Calculated properties

braunite (Mn₇SiO₁₂) by vdW-DF-cx → net magnetic moment 0.0 μB/atom
La11V4O26 (P-1) by r2SCAN+U → net magnetic moment 0.0 μB/atom
Rh₅NiV₆ (Immm, no. 71) by r2SCAN → net magnetic moment 0.0 μB/atom
Ca3PdN (Pmma) by r2SCAN → net magnetic moment 0.1 μB/atom
In₂FeNaF₆ (Fm3̄m, no. 225) by r2SCAN+U → net magnetic moment 0.0 μB/atom
Ga₃Cr₂Si (P4mm, no. 99) by r2SCAN → net magnetic moment 0.0 μB/atom
CaSn2Te3 (I4/mmm) by r2SCAN → net magnetic moment 0.0 μB/atom
Cd₂NiC₁₀N₄O₈H₁₄Cl₄ (P1̄, no. 2) by BEEF-vdW → net magnetic moment 0.0 μB/atom
AlMoB MAB phase by r2SCAN → net magnetic moment 0.0 μB/atom
Zn₂AgY₅ (I4/mcm, no. 140) by r2SCAN → net magnetic moment 0.0 μB/atom
HfNpNa₂N₄ (P2/m, no. 10) by r2SCAN → net magnetic moment 0.0 μB/atom
tetrafluoroethylene (C₂F₄) (P2₁/c, no. 14) by optB86b-vdW → net magnetic moment 0.0 μB/atom
Sn₂ZnNi₉ (P4/mmm, no. 123) by r2SCAN → net magnetic moment 0.2 μB/atom
ScY₃ (Imm2, no. 44) by r2SCAN → net magnetic moment 0.7 μB/atom
VCo4 (I4/m) by r2SCAN → net magnetic moment 1.1 μB/atom
Ga₅RhTi₆ (Immm, no. 71) by r2SCAN (remark: the magnetic order is undecided) → net magnetic moment 0.0 μB/atom
CrW3S8 (P-6m2) by r2SCAN+rVV10 → net magnetic moment 0.0 μB/atom
WSr₃Te₅ (P1̄, no. 2) by r2SCAN+rVV10 → net magnetic moment 0.0 μB/atom
BiTi₄Hf (C2/m, no. 12) by r2SCAN → net magnetic moment 0.0 μB/atom
CuCl₃ (C2/m, no. 12) by optB88-vdW → net magnetic moment 0.0 μB/atom
In₅AuLa₆ (Immm, no. 71) by r2SCAN → net magnetic moment 0.1 μB/atom
Ca2AgUS5 (Cmc21) by r2SCAN → net magnetic moment 0.0 μB/atom
SnCr₂Ag₂S₆ (C2/m, no. 12) by r2SCAN → net magnetic moment 0.0 μB/atom
Fe₂RuCr (P4/mmm, no. 123), +0.8% strain applied along the [110] axis by PBEsol (remark: doubtful) → net magnetic moment 0.4 μB/atom
platinum(III) oxide (Pt₂O₃) (P1̄, no. 2) by r2SCAN (remark: the magnetic order is undecided) → net magnetic moment 0.0 μB/atom
Cs3Pu2Br9 (P-3m1) by r2SCAN+U → net magnetic moment 0.0 μB/atom
IrFe₄Ti (F4̄3m, no. 216) by r2SCAN → net magnetic moment 1.7 μB/atom
PtFe₂Cl₈ (C2/m, no. 12) by r2SCAN+U+rVV10 → net magnetic moment 0.0 μB/atom
Mn₂Si₃O₈ (P4̄, no. 81) by r2SCAN → net magnetic moment 0.0 μB/atom
LiHf2Re (Fm-3m) by r2SCAN → net magnetic moment 0.0 μB/atom
potassium nitrate phase IV (Pnma, no. 62) by r2SCAN → net magnetic moment 0.0 μB/atom
PaKTe₂Cl (P2₁/m, no. 11) by r2SCAN+rVV10 → net magnetic moment 0.0 μB/atom